Calculated properties

Calculations on Cs2MnTe3 (Cmcm) with r²SCAN+rVV10 yield a mean Bader charge (Cs) of 0.76 e, a mean Bader charge (Mn) of 0.91 e and a mean Bader charge (Te) of -0.81 e.
With DFT-r2SCAN, we obtain for TiBiSb (Ima2) an interband ε2 (0.5 eV) of 45, an interband ε2 (0.75 eV) of 41, an interband ε2 (1 eV) of 32, an interband ε2 (1.25 eV) of 36, an interband ε2 (1.5 eV) of 32 and an interband ε2 (2 eV) of 30.
Calculations on Co2Sc2O7 (I41/a) with r²SCAN+U yield a quadrupole coupling size (Sc) of 27.2 MHz and a highest NQR line (Sc) of 5.79 MHz.
Experimentally, TlSbS2 (P-1) has a band gap of 1.67 eV (direct). Calculations on weissbergite (TlSbS2) (at the r2SCAN+rVV10 geometry) with G0W0 from r²SCAN yield a calculated band gap of 2.2 eV.
Calculations on rocksalt GdBi with WC (remark: doubtful) yield a mean Fermi velocity of 3.630 10⁵ m/s.
With DFT-r2SCAN, we obtain for FeRh4ZnGa2 (P4/mmm) an electrons per atom (filled shells, Ga 4s) of 1.2, a band centre from the Fermi level (filled shells, Ga 4s) of -7.59 eV, an electrons per atom (filled shells, Ga 4p) of 2.3 and a band centre from the Fermi level (filled shells, Ga 4p) of -4.15 eV.
With r²SCAN+rVV10 and r²SCAN, we obtain for ZrSe2 (P63mc) a largest shear thickness coupling k2 of 0.1 %, a largest clamped film e31f of 0.10 C/m² and a largest harvesting figure of 0.05 GPa.
With r²SCAN with spin–orbit coupling, we obtain for conduction-band electrons in beta-Ga2Se3 (Cc) a Seebeck coefficient at 900 K (doping 1e+18 per cm³) of -484 μV/K, a Seebeck coefficient at 900 K (doping 1e+19 per cm³) of -298 μV/K and a Seebeck coefficient at 900 K (doping 1e+20 per cm³) of -173 μV/K.
Calculations on Na5TaO5 (C2/c) with r²SCAN shifted to the HSE06 gap yield a refractive index at 589 nm (along b) of 1.69, a refractive index at 589 nm (at 35° from c) of 1.71 and a refractive index at 589 nm (at 52° from a) of 1.74.
Calculations on BiSiSe3 (R-3) with r²SCAN+rVV10 yield a net moment of 0.0 μB/atom.
Calculations on holes in SrAg2SnS4 (I222) with HSE06 with spin–orbit coupling yield a Seebeck coefficient at 600 K (doping 1e+18 per cm³) of 486 μV/K, a Seebeck coefficient at 600 K (doping 1e+19 per cm³) of 291 μV/K and a Seebeck coefficient at 600 K (doping 1e+20 per cm³) of 120 μV/K.
Calculations on MnFe6Ge (P-6m2) (uniaxially strained by +2.4% along [11-20]) with PBEsol+DMFT yield a largest lasting moment of a d shell in the paramagnet of 3.100 μB and a largest instantaneous moment of a d shell of 3.378 μB.
With DFT-HSE06, we obtain for the (100) surface of ScTaGa (P4/nmm) (9.7 Å film) (remark: doubtful: it includes the strain energy of another functional's geometry) a surface energy of 2.1 J/m2.
With DFT-r2SCAN, we obtain for LaIrGeSi2 (I4mm) an interband ε2 (3 eV) of 17 and an interband ε2 (5 eV) of 9.5.
With DFT-HSE06, we obtain for NiSO4 (Cmcm) a calculated band gap of 5.1 eV.
Calculations on the InAs (110)/PbSe (110) interface with r²SCAN+rVV10 with HSE06 band edges yield a valence offset (film less substrate) of -0.0904 eV and a conduction offset (film less substrate) of -0.110 eV.
Calculations on a (010)-oriented surface of Ba2SrTi3O9 (Cmm2) (top layer a half layer of O, then BaTiO, 2 O and SrTiO, from the bulk band edges) with DFT-HSE06 yield a surface ionization energy of 6.6 eV.
Calculations on conduction-band electrons in MgCd3Te4 (P-43m) with r²SCAN with spin–orbit coupling yield a Seebeck coefficient at 600 K (doping 1e+18 per cm³) of -323 μV/K, a Seebeck coefficient at 600 K (doping 1e+19 per cm³) of -146 μV/K and a Seebeck coefficient at 600 K (doping 1e+20 per cm³) of -47 μV/K.
With PBEsol+D3(BJ), we obtain for Au2GaAlSe4 (I-42m) a lowest optical phonon at the zone centre (negative if imaginary) of -36.48 cm⁻¹.
With DFT-r2SCAN, we obtain for Mg4Au5Sn (P4/mmm) a mean Bader charge (Mg) of 1.63 e, a mean Bader charge (Au) of -1.40 e and a mean Bader charge (Sn) of 0.48 e.
With r²SCAN+rVV10, we obtain for TlMnNpTe3 (P21/m) a nearest neighbours (Mn–Te) of 2.70 Å, a nearest neighbours (Np–Te) of 3.13 Å and a nearest neighbours (Tl–Te) of 3.41 Å.
Calculations on C5H8N6O (P-1) with r²SCAN+rVV10 yield an elastic constant (C11) of 58.4 GPa, an elastic constant (C12) of 18.4 GPa, an elastic constant (C13) of 14.2 GPa, an elastic constant (C22) of 23.5 GPa, an elastic constant (C23) of 10.0 GPa and an elastic constant (C33) of 41.3 GPa.
With DFT-PBEsol, we obtain for Ga3AlSb4 (Pmm2) a lowest optical phonon at the zone centre (negative if imaginary) of 51.27 cm⁻¹, a mean lattice thermal conductivity at 300 K of 29.26 W/(m K) and a mean lattice thermal conductivity at 300 K with a single isotope of each element of 29.88 W/(m K).
With DFT-r2SCAN, we obtain for Ba10Gd4YCu15O35 (Pmmm) a density of 6.91 g/cm³, an energy above competing phases of 8 meV/atom, a cohesive energy of 5.09 eV/atom and a states at Fermi level of 0.20 per eV per atom.
With DFT-HSE06, we obtain for La2GeI2 (P-3m1) a calculated least direct gap of 0.74 eV, a calculated band gap with spin-orbit coupling of 0.55 eV and a calculated least direct gap with spin-orbit coupling of 0.72 eV.
With DFT-PBEsol, we obtain for La2YB6 (R-3m) a volume of 13 Å³/atom.
Calculations on YMg11Al (C2/m) with DFT-r2SCAN yield an energy of formation of 0.0 eV/atom.
Calculations on SrGePN3 (Pnma) with DFT-r2SCAN yield a density of 4.27 g/cm³, an energy above competing phases of 90 meV/atom, a cohesive energy of 4.69 eV/atom and a states at Fermi level of 0.02 per eV per atom.
Calculations on Mn2IBr3 (P-3m1) with r²SCAN+U+rVV10 yield a Curie Weiss temperature of 5.5 K.
Calculations on Fe5CoPt2 (I4/mmm) with DFT-r2SCAN yield a nearest neighbours (Fe–Co) of 2.58 Å, a nearest neighbours (Fe–Fe) of 2.58 Å and a nearest neighbours (Fe–Pt) of 2.58 Å.
With DFT-r2SCAN, we obtain for a neutral vacancy on the P sublattice (VP) in TiRuP (P-62m) (Wyckoff position 1a at (0, 0, 0), P-rich limit) a unrelaxed formation energy of 3.25 eV and a change of net moment of 0.0 μB.
With DFT-r2SCAN, we obtain for a (100)-oriented surface of PdAl2 (Fm-3m) (top layer a half layer of Pd, then 2 Al) a work function of 4.0 eV.